Simulation summary

Q: What does r2SCAN give for AgGa$_2$Si$_2$AsP$_4$ (C2)?
A: The volume of the conventional unit cell (20 atoms) is 404.6 Å³ and the volume per atom is 20.23 Å³.

Task: estimate the r2SCAN result for HgCdO$_2$ (C2/m).
Answer: volume of the conventional unit cell 128.8 Å³ and number of formula units Z 2